{"compound": "YKSiSe4", "space_group": "No. 4", "method": "r²SCAN+rVV10", "hull distance [meV atom⁻¹]": 0.0, "energy of cohesion [eV/atom]": 4.41, "ρ [g/cc]": 4.08}
{"compound": "CaMg14MnO16", "space_group": "P4/mmm", "method": "r²SCAN+U", "hull distance [meV atom⁻¹]": 43, "ρ [g/cc]": 3.68}
{"compound": "AgTeO4", "space_group": "No. 14", "method": "DFT-r2SCAN", "hull distance [meV atom⁻¹]": 0.0, "energy of cohesion [eV/atom]": 3.47, "ρ [g/cc]": 6.97, "heat of formation with spin-orbit effects included [eV/atom]": -0.714}
{"compound": "PSe2", "space_group": "No. 12", "method": "r²SCAN+rVV10", "hull distance [meV atom⁻¹]": 117, "energy of cohesion [eV/atom]": 2.93, "ρ [g/cc]": 4.43}
{"compound": "PuZn2AgO6", "space_group": "No. 1", "method": "r²SCAN+U", "hull distance [meV atom⁻¹]": 137, "ρ [g/cc]": 7.28}
{"compound": "Fe2Na3Se4", "space_group": "No. 62", "method": "DFT-r2SCAN", "hull distance [meV atom⁻¹]": 0.0, "energy of cohesion [eV/atom]": 3.45, "ρ [g/cc]": 3.89}
{"compound": "Bi2InRb3", "space_group": "No. 72", "method": "r²SCAN+rVV10", "hull distance [meV atom⁻¹]": 0.0, "energy of cohesion [eV/atom]": 2.19, "ρ [g/cc]": 4.88, "heat of formation with spin-orbit effects included [eV/atom]": -0.482}
{"compound": "C13H12O5", "space_group": "No. 4", "method": "r²SCAN+rVV10", "hull distance [meV atom⁻¹]": 239, "energy of cohesion [eV/atom]": 5.07, "ρ [g/cc]": 1.52}
{"compound": "C26H38Ge2N4", "space_group": "P-1", "method": "r²SCAN+rVV10", "hull distance [meV atom⁻¹]": 110, "energy of cohesion [eV/atom]": 4.61, "ρ [g/cc]": 1.45}
{"compound": "Ni(UO2)2(AsO4)2·12H2O", "space_group": "No. 2", "method": "r²SCAN+U+rVV10", "hull distance [meV atom⁻¹]": 0.0, "ρ [g/cc]": 3.37, "heat of formation with spin-orbit effects included [eV/atom]": -1.490}
{"compound": "Ni2CaK3F9", "space_group": "No. 164", "method": "r²SCAN+U", "hull distance [meV atom⁻¹]": 18, "ρ [g/cc]": 3.47}
{"compound": "Pb3Li2Cl8", "space_group": "No. 12", "method": "r²SCAN+rVV10", "hull distance [meV atom⁻¹]": 86, "energy of cohesion [eV/atom]": 3.35, "ρ [g/cc]": 4.23, "heat of formation with spin-orbit effects included [eV/atom]": -1.509}
{"compound": "Ba3U2PuO9", "space_group": "C2/m", "method": "r²SCAN+U", "hull distance [meV atom⁻¹]": 52, "ρ [g/cc]": 8.08}
{"compound": "BaCaZnSb2", "space_group": "Cmc21", "method": "r²SCAN+rVV10", "hull distance [meV atom⁻¹]": 0.0, "energy of cohesion [eV/atom]": 3.39, "ρ [g/cc]": 5.19, "heat of formation with spin-orbit effects included [eV/atom]": -1.043}
{"compound": "C14H10Cl4FeO2S7", "space_group": "P-1", "method": "r²SCAN+rVV10", "hull distance [meV atom⁻¹]": 228, "energy of cohesion [eV/atom]": 4.60, "ρ [g/cc]": 1.97}
{"compound": "Pt3PdCs2O6", "space_group": "No. 166", "method": "DFT-r2SCAN", "hull distance [meV atom⁻¹]": 66, "energy of cohesion [eV/atom]": 4.13, "ρ [g/cc]": 7.96, "heat of formation with spin-orbit effects included [eV/atom]": -0.828}
{"compound": "NbCrAlO6", "space_group": "No. 102", "method": "r²SCAN+U", "hull distance [meV atom⁻¹]": 71, "ρ [g/cc]": 4.94}
{"compound": "VRbOBr4", "space_group": "No. 5", "method": "r²SCAN+rVV10", "hull distance [meV atom⁻¹]": 24, "energy of cohesion [eV/atom]": 3.59, "ρ [g/cc]": 4.07}
{"compound": "ScSr3Sb3", "space_group": "No. 14", "method": "r²SCAN+rVV10", "hull distance [meV atom⁻¹]": 8, "energy of cohesion [eV/atom]": 3.85, "ρ [g/cc]": 4.45, "heat of formation with spin-orbit effects included [eV/atom]": -1.218}
{"compound": "Bi2GeO5", "space_group": "No. 36", "method": "DFT-r2SCAN", "hull distance [meV atom⁻¹]": 9, "energy of cohesion [eV/atom]": 4.36, "ρ [g/cc]": 8.09, "heat of formation with spin-orbit effects included [eV/atom]": -1.412}
{"compound": "NpSrF6", "space_group": "No. 225", "method": "DFT-r2SCAN", "hull distance [meV atom⁻¹]": 89, "energy of cohesion [eV/atom]": 5.47, "ρ [g/cc]": 3.78, "heat of formation with spin-orbit effects included [eV/atom]": -4.043}
{"compound": "Cd2AuPuO6", "space_group": "C2/m", "method": "r²SCAN+U", "hull distance [meV atom⁻¹]": 42, "ρ [g/cc]": 8.51}
{"compound": "AlPS4", "space_group": "No. 82", "method": "DFT-r2SCAN", "hull distance [meV atom⁻¹]": 15, "energy of cohesion [eV/atom]": 3.82, "ρ [g/cc]": 2.26}
{"compound": "ScLaO3", "space_group": "No. 167", "method": "DFT-r2SCAN", "hull distance [meV atom⁻¹]": 22, "energy of cohesion [eV/atom]": 7.11, "ρ [g/cc]": 5.79, "experiment": "ScLaO3 (perovskite, Pnma): density 5.786 g/cm³ (from unit-cell volume)"}